The (001) surface of SrAg2SiSe4 (space group I222) (ending in Ag over 2 Se) was studied in r2SCAN+rVV10, where its E<sub>surf</sub> equals 0.5 J/m^2.